PET-OMat-S (machine-learned potential) gives orthorhombic MnTe2Zn (Pmmm, #47) a unit cell volume (Z = 1) of 96.87 Å³ and a volume per atom of 24.22 Å³. r2SCAN gives orthorhombic Co5Mn6Pt (Immm, #71) a unit cell volume (Z = 2) of 290.6 Å³. r²SCAN+rVV10 gives monoclinic BHO4Zn2 (P2_1, #4) a unit cell volume (16 atoms) of 179.2 Å³ and a volume per atom of 11.20 Å³. PBEsol predicts that monoclinic AlInPd3Pt3 (C2/m, #12) has a unit cell volume (Z = 2) of 241.7 Å³. PBEsol predicts that monoclinic InPd10Zn (C2/m, #12) has a unit cell volume (24 atoms) of 354.8 Å³. HSE06 predicts that tetragonal NbTa2 (P4/nmm, #129) has a unit cell volume of 107.6 Å³, a number of atoms in the cell of 6 and a volume per atom of 17.94 Å³. PBEsol predicts that cubic CaGaTiZn (F-43m, #216) has a unit cell volume (16 atoms) of 298.6 Å³. LDA predicts that orthorhombic Al3Ru4W (Pmmm, #47) has a unit cell volume of 107.2 Å³, a number of formula units Z of 1 and a volume per atom of 13.40 Å³. r²SCAN+U predicts that monoclinic Ba3CuFe2O9 (C2/m, #12) has a unit cell volume of 378.3 Å³ and a number of formula units Z of 2. revTPSS gives B2 RhZr a unit cell volume of 34.72 Å³ and a number of atoms in the cell of 2. r2SCAN gives FeS (R32) a unit cell volume (hexagonal axes, 36 atoms) of 542.5 Å³. MS2 gives ICl (P21/c) (remark: it relaxed far from the starting structure) a unit cell volume (Z = 8) of 635.2 Å³.